Simulation summary

formula & symmetry & system & functional & result \\
\hline
PbTcO3 & Fd-3m & - & DFT-r2SCAN & volume 14 A^3/atom \\
BaBi2 & C2/m & - & r2SCAN+rVV10 & interband contribution to ε_2 at 3 eV 10; interband contribution to ε_2 at 5 eV 6.1 \\
Ba6Ag2N & P21/c & (010) surface, ending in Ba over Ba & DFT-r2SCAN & WF 2.5 eV \\
orthorhombic TiGeO₄ & Cmmm & - & DFT-HSE06 & volume 10 A^3/atom \\